Calculated properties

* NiTiF6 (nickel titanium fluoride) (R-3): r2SCAN+U+rVV10 net magnetization 0.0 μB per atom